According to r²SCAN, Au2Be3Ca4N4 (Amm2) has a unit cell volume of 417.3 Å³ and a number of formula units Z of 2.
At the MACE-MPA-0+D3(BJ) (machine-learned potential) level, Ag2ClI (P4mm) shows a unit cell volume (4 atoms) of 99.65 Å³.